At the r²SCAN level, Li7SrAg (P4/mmm) shows a net spin moment of 0.00 μB per atom.
According to r²SCAN, LiBaAlF$_{6}$ (F-43m) has a net spin moment of 0.00 μB per atom.
According to r²SCAN, Be(BF4)2 (P4/ncc) has a net spin moment of 0.00 μB per atom.
At the GGA-PBE level, a (110)-oriented surface of Mn$_{2}$CdSi (P4/mmm) (thickness t = 7.7 Å) shows a net spin moment of 1.27 μB per atom.
According to r2SCAN+rVV10, Mn$_{3}$Se$_{4}$ (Fd-3m) (remark: the magnetic order is undecided) has a net spin moment of 1.14 μB per atom.
According to HSE, RbSrCuC$_{4}$ (Pmm2) has a net spin moment of 0.00 μB per atom.
According to r2SCAN+rVV10, LiTl2CoCl6 (Fm-3m) has a net spin moment of 0.00 μB per atom.
At the r²SCAN level, YCrO$_{4}$ (I4$_{1}$/a) (remark: the magnetic order is undecided) shows a net spin moment of 0.17 μB per atom.
At the r2SCAN+U level, huntite-type YFe$_{3}$(BO$_{3}$)$_{4}$ (R32) shows a net spin moment of 0.00 μB per atom.
At the r²SCAN level, Ba$_{2}$Cu$_{3}$Ag (P-6m2) shows a net spin moment of 0.00 μB per atom.
According to r2SCAN+rVV10, Tl$_{2}$Ge$_{2}$Se$_{5}$ (C2/c) has a net spin moment of 0.00 μB per atom.
At the r2SCAN+rVV10 level, Ca$_{3}$Ge$_{3}$H$_{2}$ (Cmcm) shows a net spin moment of 0.00 μB per atom.
According to r²SCAN, Li2PdGe2 (I41/amd) has a net spin moment of 0.00 μB per atom.
According to r2SCAN+rVV10, NaNbS$_{3}$ (Pna2$_{1}$) has a net spin moment of 0.00 μB per atom.
At the GGA-PBE level, Ca$_{2}$PdAg (Fm-3m) shows a net spin moment of 0.00 μB per atom.
At the r²SCAN level, K$_{3}$ZnAlO$_{4}$ (I222) shows a net spin moment of 0.00 μB per atom.
According to r2SCAN+rVV10, CdPbPo$_{2}$ (R-3m) has a net spin moment of 0.00 μB per atom.
According to GGA-PBE, SnVGe$_{2}$ (Pmm2) (in the unit cell of SnSiGe$_{2}$) has a net spin moment of 0.27 μB per atom.
According to r²SCAN, NiPo (P6$_{3}$/mmc) has a net spin moment of 0.00 μB per atom.
According to r2SCAN+U+rVV10, Co$_{2}$TeO$_{6}$ (P2$_{1}$/c) has a net spin moment of 0.00 μB per atom.
At the r2SCAN+rVV10 level, CuBr (Cmcm) shows a net spin moment of 0.00 μB per atom.
At the GGA-PBEsol level, YThP$_{2}$ (I4$_{1}$/amd) shows a net spin moment of 0.00 μB per atom.
According to r2SCAN+rVV10, FeCoPt2 (Imm2) has a net spin moment of 1.46 μB per atom.
According to r²SCAN, Th4Pa3Rh3 (P63mc) (remark: the magnetic order is undecided) has a net spin moment of 0.08 μB per atom.
At the r2SCAN+U level, Na$_{2}$CaFe$_{2}$O$_{5}$ (P-1) shows a net spin moment of 0.00 μB per atom.
According to r²SCAN, CaZnNI (P6$_{3}$mc) has a net spin moment of 0.00 μB per atom.
At the rev-vdW-DF2 level, TiGePo (P4/nmm) shows a net spin moment of 0.00 μB per atom.
At the r²SCAN level, CuSeCN (P6$_{3}$mc) shows a net spin moment of 0.00 μB per atom.
At the GGA-PBEsol level, a sheet of Fe2SbCl shows a net spin moment of 1.23 μB per atom.
According to r²SCAN, RbSrBr3 (Pnma) has a net spin moment of 0.00 μB per atom.
At the GGA-PBE level, Fe$_{6}$Rh$_{9}$Sn$_{5}$ (I-4) shows a net spin moment of 1.03 μB per atom.
At the r²SCAN level, MgReO$_{4}$ (P2/c) shows a net spin moment of 0.17 μB per atom.